First-principles data

formula & space group & method & remark & M_tot [μB per formula unit] \\
\hline
SrB4O7 & Pmn2_1 & r²SCAN & - & 0.00 \\
NaTaSe2 & P63/mmc & r²SCAN & - & 0.00 \\
SmMnSi & P4/nmm & TM & other calculations of this phase find no net moment & 7.96 \\
Ba4Cu3Si5 & R3 & vdW-DF-cx & - & 0.00 \\
LaAg3S3 & R-3 & r²SCAN & - & 0.00 \\
Y2O2(SeO3) & Cmc2_1 & r²SCAN+rVV10 & - & 0.00 \\
Ti6IrAl & Amm2 & r²SCAN & - & 0.00 \\
Li2Zn3O4 & P-4m2 & r²SCAN & - & 0.00 \\
BiSbSeBr & R-3m & r²SCAN+rVV10 & - & 0.00 \\
UOs4P12 & Im-3 & r²SCAN & - & 2.05 \\
ScAlCO & R-3m & optB86b-vdW & - & 0.00 \\
BeAl2S4 & Fd-3m & r²SCAN+rVV10 & - & 0.00 \\
BaBeGe2Te6 & P1 & r²SCAN+rVV10 & - & 0.00 \\
Rh2CoPtAl4 & P4/mmm & GGA-PBEsol & - & 0.43 \\
HfW2C2 & R-3m & r²SCAN & - & 0.00 \\
PtSb2Se5 & R-3m & HSEsol & - & 0.00 \\
HfTaCoSi2 & I-4m2 & BEEF-vdW & another spin order may be lower & 1.42 \\
KLa2AlTa2O10 & C2/c & r²SCAN & - & 0.00 \\
W4FeB4 & C2/m & r²SCAN & the magnetic order is undecided & 1.55 \\
BiSb3Se6 & Pmc21 & r²SCAN+rVV10 & - & 0.00 \\
Tl2MnGeF6 & Fm-3m & r²SCAN+U & - & 0.00 \\
Ba3TiWO8 & R3m & r²SCAN & - & 0.00 \\
LuIrH & P4/mmm & r²SCAN+rVV10 & - & 0.00 \\
YTi31C32 & Pm-3m & r²SCAN & - & 0.00 \\
CuTa3S6 & C2/m & r²SCAN & - & 0.00 \\
CdTc2O8 & P-3m1 & optB86b-vdW & - & 0.00 \\
Y2Mg4C3Se & P2_1/m & r²SCAN & - & 0.00 \\
GdCoIr2B2 & P6_222 & r²SCAN & the magnetic order is undecided & 6.23 \\
SrLaZnTaO6 & P21 & r²SCAN & - & 0.00 \\
NaSr2Pd2 & Immm & r²SCAN & - & 0.00 \\
Cu2O(SO4) & C2/m & PBE0 & in its own antiferromagnetic order & 0.00 \\
Mn6Rh5Pt & Cmmm & r²SCAN & - & 0.00 \\